First-principles data

Within r2SCAN, cubic RuZrTe (space group No. 216) (temperature: 900, carriers: holes, doping: 19) is found to have a ratio of the best axis's peak power factor with holes at 900 K by AMSET to the worst axis's at that doping of 1.0, a peak figure of merit with holes at 900 K for an assumed lattice of 2.71, a holes' deformation potential of 1.3 eV, an electronic permittivity, as AMSET was given it of 15.7, a static permittivity, as AMSET was given it of 26.0 and a polar phonon's effective energy of 33 meV.